According to DFT (PBEsol), V$_{3}$Nb in P4/mmm, tetragonal has a unit cell volume (Z = 1) of 56.61 Å³.

According to r2SCAN meta-GGA, BiTe$_{2}$ in P$\bar{3}$m1, trigonal has a volume of the conventional unit cell (Z = 1) of 101.8 Å³.

At the r2SCAN meta-GGA level, PbB$_{5}$O$_{7}$F$_{3}$ in Cmc2$_{1}$, orthorhombic shows a cell volume (Z = 4) of 712.3 Å³.

At the PET-OMAD-S (machine-learned potential) level, PbMgCdSn$_{2}$S$_{5}$ in I4mm, tetragonal shows a cell volume V (20 atoms) of 444.7 Å³.